Simulation summary

r²SCAN with HSE06 band edges predicts that the Te_Bi defect in BiAlNi2Ti2 (space group No. 122) (optimal growth conditions for forming the defect) has a formation energy with Fermi level in mid gap of 0.17 eV.
r²SCAN with HSE06 band edges gives the V_Si defect in Al2MgSiN4 (space group No. 121) (optimal growth conditions for forming the defect) (remark: further charges may be stable) a formation energy with Fermi level in mid gap of 8.38 eV.